DFT results

With PBEsol, we obtain for RuZnAs₂ [R3m] a cell volume (hexagonal axes) of 252.5 Å³ and a number of atoms in the cell of 12.

Calculations on GaZn₂NO₂ [Cmc2₁] with LDA yield a cell volume (24 atoms) of 271.8 Å³ and a volume per atom of 11.32 Å³.

Calculations on Hf2ZrV2Se10 [R3m] with PBEsol yield a cell volume (hexagonal axes) of 948.9 Å³ and a number of formula units Z of 3.

Calculations on antifluorite K₂S with PET-OMAD-S (machine-learned potential) yield a cell volume (Z = 4) of 394.5 Å³.